AlIn₃As₄ (No. 160) by LDA => unit cell volume (hexagonal axes) 628.3 Å³, number of formula units Z 3, volume per atom 26.18 Å³
NbVC₂ (No. 187) by GGA-PBE => cell volume V (4 atoms) 40.57 Å³